Calculated properties

compound  space group  system  method  remark  result
Ho₃CuSiS₇(112̄0) slab  P6₃, no. 173  terminated by Ho (out of HoS), with Ho, S (out of HoS) and S beneath  r2SCAN  -  surface energy 0.98 J/m^2
Nd<sub>3</sub>NaGeS<sub>7</sub>  P6<sub>3</sub>, hexagonal  -  r2SCAN  -  m<sub>h</sub>* (ab plane) 1.8 m0; hole effective mass along c 1.5 m0
Cu<sub>4</sub>NaSb<sub>2</sub>  R-3m, rhombohedral  -  r2SCAN  -  closest Cu–Cu contact distance 2.52 Å; Cu–Sb nearest-neighbor distance 2.58 Å; Na–Sb nearest-neighbor distance 3.27 Å
La2Sb2O7  P1  -  r2SCAN  -  elastic tensor component C<sub>44</sub> 52.5 GPa; elastic tensor component C<sub>55</sub> 53.8 GPa; elastic tensor component C<sub>66</sub> 57.5 GPa; elastic tensor component C<sub>14</sub> -2.3 GPa; elastic tensor component C<sub>15</sub> -7.6 GPa; elastic tensor component C<sub>16</sub> -2.9 GPa
hafnium zirconate  Pc, monoclinic  (F<sub>O</sub> + W<sub>Hf</sub>) complex, an ordered alloy  HSE06  -  (3+/2+) triple donor level above the valence band 2.88 eV; (3+/2+) triple donor level below the conduction band 2.70 eV; (2+/+) double donor level above the valence band 3.20 eV; (2+/+) double donor level below the conduction band 2.39 eV; (+/0) donor level above the valence band 4.41 eV; (+/0) donor level below the conduction band 1.17 eV
a-GeTeSe (atomic ratio Ge:Te:Se = 33:8:59)  -  -  r²SCAN+rVV10  a learned potential made the glass; this method failed its lab check; its conductivities tend to be low  600 K thermal conductivity by the Allen-Feldman (AF) method 0.148 W/m-K
Sr<sub>3</sub>P<sub>6</sub>O<sub>6</sub>N<sub>8</sub>  P-3, trigonal  P 2p3/2 core-level photoemission  HSE06  -  binding energy relative to the valence band maximum 130.89 eV
PtK<sub>2</sub>Cl<sub>3</sub>F  Amm2, orthorhombic  -  r²SCAN+rVV10  -  computed E<sub>g</sub>^dir (with SOC) 1.88 eV
Cu2MnAl Heusler alloy  Fm-3m  dilute Y solute  r2SCAN  it replaces Mn  enthalpy of dissolution per solute atom at saturation 2.22 eV; solute misfit volume 16.0 Å³ per solute atom
(010)-oriented SrBaGe<sub>2</sub> surface  Pmc2<sub>1</sub>, orthorhombic  12.5 Å film  HSE06  doubtful: it includes the strain energy of another functional's geometry  surface energy 0.69 J/m^2
Ni<sub>12</sub>As<sub>5</sub>  I4/m, tetragonal  -  r2SCAN  -  450 nm reflectance 42 %; 550 nm reflectance 50 %; 633 nm reflectance 56 %; 650 nm reflectance 57 %
Y7MnBr12  R-3  -  r²SCAN+rVV10  -  Bader volume averaged over Y sites 16.7 Å3; Bader volume averaged over Mn sites 35.2 Å3; Bader volume averaged over Br sites 38.1 Å3
BiAl(PO4)2  C2/m  -  r²SCAN shifted to the HSE06 gap+SOC  -  long-wavelength limit of the optical refractive index n<sub>∞</sub> 1.85; electronic dielectric constant 3.42; 589 nm refractive index 1.89; birefringence Δn at long wavelengths 0.080; refractive-index anisotropy at 589 nm 0.084; Abbe coefficient 32
Al<sub>4</sub>In<sub>3</sub>P<sub>4</sub>As<sub>3</sub>  R3m, rhombohedral  at 3 GPa  PBEsol  -  lowest zone-center optical phonon frequency (negative if imaginary) 30.91 1/cm
CSe  Pnma, orthorhombic  at 0.5 GPa  r²SCAN+D3(BJ)  doubtful  cell length b 6.375 Å; unit-cell parameter c 4.017 Å
MgBi<sub>4</sub>O<sub>8</sub>  P1, triclinic  -  r2SCAN  -  maximum polar LO phonon wavenumber 646 1/cm